Simulation summary

Within rVV10, Cd4BrCl7 (Pm) is found to have a unit-cell volume of 309.3 Å³ and a number of formula units Z of 1.

NiAuBi<sub>2</sub> (P-3m1, #164) was studied in DFT-PBEsol, where its cell volume (Z = 1) equals 87.70 Å³.

Pb3Si5Ge8 (R3m) was studied in DFT-r2SCAN, where its unit cell volume (hexagonal axes, Z = 3) equals 1195 Å³ and its volume per atom equals 24.90 Å³.

Within PET-OMat-S (machine-learned potential), MnNiP (Pnma, #62) is found to have a cell volume (12 atoms) of 136.1 Å³.

In4AsP3 (P-43m) was studied in GFN1-xTB (tight binding), where its volume of the unit cell equals 215.4 Å³ and its number of formula units Z equals 1.

Within SevenNet-0+D3(BJ) (machine-learned potential), cubic RbBH<sub>4</sub> (F-43m, #216) is found to have a conventional cell volume (Z = 4) of 326.8 Å³.

BaMnSi<sub>2</sub>O<sub>6</sub> (Fdd2, #43) was studied in r2SCAN+U, where its unit cell volume (Z = 8) equals 1296 Å³.

TaSbO<sub>5</sub> (Pm, #6) was studied in MACE-MPA-0 (machine-learned potential) (remark: doubtful), where its unit cell volume equals 99.66 Å³, its number of atoms in the cell equals 7 and its volume per atom equals 14.24 Å³.